DFT results

r2SCAN+rVV10 run on orthorhombic YCrO3(100) covered by trigonal Te(10-10) finished: ideal work of separation (W_sep) = 0.51 J/m2, shortest nearest-neighbor distance across the interface = 2.52 Å, interfacial dipole shift = 0.03 eV